DFT results

r2SCAN predicts that eta8-Sn4Cu5 has a unit-cell volume of 628.6 Å³ and a number of formula units Z of 4.
TM predicts that the La-Pt-Zn compound LaPtZn (No. 187) has a unit cell volume (Z = 1) of 65.33 Å³ and a volume per atom of 21.78 Å³.
PET-OMat-S (machine-learned potential) gives the Ni-Au-Cu-In compound NiAu2CuIn2 (No. 156) a cell volume V of 102.4 Å³ and a number of formula units Z of 1.
r2SCAN predicts that Cd2SnS2Se (No. 107) has a volume of the conventional unit cell (Z = 2) of 270.2 Å³ and a volume per atom of 22.51 Å³.
r2SCAN gives BeHg3S4 (beryllium mercury sulfide) (No. 121) a conventional cell volume of 358.6 Å³ and a number of formula units Z of 2.
PET-OMat-S (machine-learned potential) predicts that the Au-Cu-In-Sn compound Au2CuIn3Sn6 (No. 156) has a unit-cell volume (Z = 1) of 312.0 Å³ and a volume per atom of 26.00 Å³.
OFR2 gives BaLaSn2O6 (barium lanthanum tin oxide) (No. 225) a volume of the conventional unit cell of 578.3 Å³ and a number of atoms in the cell of 40.
HSE06 predicts that the Ta-Cu-Zn compound TaCu3Zn2 (No. 123) has a unit cell volume (6 atoms) of 82.02 Å³.
MACE-MPA-0 (machine-learned potential) predicts that SrHfRu2Si2 (strontium hafnium ruthenium silicide) (No. 99) has a cell volume (Z = 1) of 121.5 Å³ and a volume per atom of 20.24 Å³.
MACE-MPA-0+D3(BJ) (machine-learned potential) predicts that InGaAl2P4 (P-42m) has a volume of the unit cell of 173.0 Å³ and a number of atoms in the cell of 8.
SOGGA predicts that LaPdNiGe2 (P4/nmm) has a cell volume (Z = 2) of 173.8 Å³.
HSE06 predicts that Sc3Sb2Se (Immm) has a conventional cell volume (Z = 2) of 282.3 Å³.